First-principles data

Q: What does r2SCAN+rVV10 give for Ru(0001) on VN(110) (rock salt structure)?
A: The work of separation (WoS) is 4.18 J/m^2, the Wad (capped at 2γ_metal) is 4.18 J/m^2, the contact angle θ is 73.3 degrees and the vertical distance across the interface is 1.78 Å.

Task: estimate the r2SCAN+U+rVV10 result for Br6 Li2 Mo1 [R-3].
Answer: bulk modulus K 18 GPa

Q: What does HSE give for C substituting for Ge at the TiGe2(010)/Ge(001) interface (1.24 x 10^14 cm^-2) (remark: another sort of site lies lower; an idealized interface; the same calculation in r2SCAN failed its lab check)?
A: The Schottky barrier height change for electrons relative to the clean interface is -0.06 eV.

Task: estimate the r2SCAN+rVV10 result for F4 Mo1 O1 [P2_1/c].
Answer: elastic tensor component C46 -0.7 GPa

Task: estimate the r²SCAN result for Ni1 Ti2 [Fd-3m].
Answer: μ_0M_s 0.071 T and P(EF) -15 %

Q: What does TM give for Ag1 Al6 Cu1 [Fm-3m]?
A: The volume per atom is 15.4 Å³/atom.

Task: estimate the r²SCAN result for B5 Ir2 Rh1 W2 [Imm2].
Answer: interband imaginary permittivity ε″ at 0.5 eV 42, interband imaginary permittivity ε″ at 0.75 eV 46, interband imaginary permittivity ε″ at 1 eV 38, interband imaginary permittivity ε″ at 1.25 eV 32, interband imaginary permittivity ε″ at 1.5 eV 30 and interband imaginary permittivity ε″ at 2 eV 22

Task: estimate the r²SCAN result for C1 Ir1 Sr2 [I-42d].
Answer: formation energy from the elements -0.26 eV per atom

Task: estimate the r²SCAN result for Sr2As6O11 [P1] (remark: signs depend on the cell's orientation).
Answer: r23^ion -1.59 pm/V, r32^ion -1.53 pm/V, r42^ion -0.85 pm/V, r33^ion -1.20 pm/V, r22^ion -0.98 pm/V and r61^ion 1.35 pm/V

Task: estimate the r²SCAN result for Al1 Ni1 Rh1 Ti1 [F-43m].
Answer: ⟨q_Bader⟩(Ti) 1.47 e, ⟨q_Bader⟩(Ni) -0.94 e, ⟨q_Bader⟩(Rh) -2.24 e and ⟨q_Bader⟩(Al) 1.71 e

Q: What does r2SCAN with spin–orbit coupling give for Hf2TaMn3 [P63/mmc]?
A: The MAE per unit volume is 4.75 MJ/m³ and the E_MAE is 0.99 meV per magnetic atom.

Q: What does GGA-PBEsol give for Cs5HBr3F [Cm]?
A: The theoretical VBM–CBM gap is 3.04 eV.

Q: What does DD-RSH-CAM give for C1 Cs1 F1 O3 Sr1 [P-6m2] (biaxial ε∥ = -0.75%, (11-20) plane)?
A: The theoretical VBM–CBM gap is 9.08 eV.

Task: estimate the r2SCAN+rVV10 with HSE06 band edges result for P vacancy in Sr3AlP3 [Cmce] (site 16g at 0.16 0.2 0.62) (remark: further charges may be stable).
Answer: photoluminescence linewidth at 300 K for recombination of a conduction-band electron with the defect in charge state +2 0.36 eV

Task: estimate the r²SCAN result for Fe2 Pd8 Ta1 [C2/m].
Answer: shortest Fe–Pd bond length 2.60 Å and shortest Ta–Pd bond length 2.70 Å

Task: estimate the r²SCAN result for HfRhPdSn [F-43m].
Answer: CIE L* 71, a* (CIELAB colour) 0.00, CIELAB b* -5 and metric chroma C*ab 5

Q: What does r²SCAN give for In1 La2 Mg3 Ni2 [Cm]?
A: The CIE L* is 81, the a* (CIELAB colour) is -1, the CIELAB b* is 1 and the metric chroma C*ab is 1.

Task: estimate the r2SCAN+D3(BJ) result for a neutral yttrium monovacancy (site 1 of 5) in ordered Y3In0.75Al0.25 [P4/mmm] (32-atom supercell, elemental reference states).
Answer: ΔEf 1.29 eV

Task: estimate the r²SCAN result for Ba1 Sn2 Zn2 [P4/nmm].
Answer: formation energy from the elements -0.47 eV per atom

Task: estimate the r2SCAN+rVV10 result for Ag2 Br4 Zn1 [I-42m].
Answer: main component Vzz of the EFG tensor at Br 16.4 ×10²¹ V/m², EFG asymmetry parameter η at the Br site 0.72, unsigned quadrupole coupling constant (QCC) of Br 123 MHz and max. NQR freq. (Br) 66.5 MHz

Task: estimate the GGA-PBEsol result for ordered Sn0.25Si0.25Ge0.5 [Pmm2] (uniaxially strained by -1.6% along [100]).
Answer: volume per atom 24.6 Å³/atom

Q: What does r²SCAN give for B5 F3 O7 Sr1 [Cmc2_1]?
A: The powder d_eff is 0.73 pm/V, the maximum second-order NLO coefficient d for co-polarized fundamental and SH waves is 1.09 pm/V and the Miller's delta is 0.321 pm/V.

Task: estimate the r²SCAN result for Pd3P [Pnma].
Answer: DOS at EF 0.32 per eV per atom

Q: What does r²SCAN give for Au1 Ga2 Zn5 [Cm]?
A: The intensity reflection coefficient at 450 nm is 73 %, the intensity reflection coefficient at 550 nm is 71 %, the intensity reflection coefficient at 633 nm is 69 % and the intensity reflection coefficient at 650 nm is 70 %.

Task: estimate the r2SCAN+rVV10 result for Cs1 F1 O2 Se1 [P2_1/m].
Answer: convex hull distance ΔE_hull 31 meV atom⁻¹, cohesive energy 3.71 eV per atom and calculated density 4.00 g/cm^3

Task: estimate the r2SCAN+rVV10 result for C5H4N2O4Zn [P2_1/c].
Answer: convex hull distance ΔE_hull 146 meV atom⁻¹, cohesive energy 5.06 eV per atom and calculated density 2.34 g/cm^3

Q: What does r2SCAN+rVV10 give for B4 F4 H16 P4(11-1) [Cm]?
A: The surface energy per unit area is 0.20 J/m^2.

Q: What does r2SCAN+rVV10 give for BaSrNiZn [R3m]?
A: The barium 5p occupation number per atom is 6.0, the centre of gravity of the occupied Ba 5p states with respect to the Fermi energy is -14.21 eV, the nickel 3d occupation number per atom is 9.2, the centre of gravity of the occupied Ni 3d states with respect to the Fermi energy is -1.53 eV, the zinc 3d occupation number per atom is 10 and the centre of gravity of the occupied Zn 3d states with respect to the Fermi energy is -7.43 eV.

Q: What does PBEsol with the coupling to phonons give for Nd3Rh3Si [C2/m]?
A: The electronic heat capacity coefficient γel is 14.18 mJ/(mol K²).

Q: What does HSE give for kesterite-type Cu2ZnGeTe4 (remark: doubtful)?
A: The theoretical largest Eg near the Fermi energy is 0.621 eV and the theoretical E_LUMO − E_HOMO is 0.621 eV.

Task: estimate the r²SCAN result for B1 S6 Y3 [Cmc2_1].
Answer: volume per atom 21.6 Å³/atom

Task: estimate the r²SCAN result for Al2 Fe1 Rh3 [P4/mmm] (uniaxially strained by -3% along [100]).
Answer: magnetic moment per atom 0.72 μ_B/atom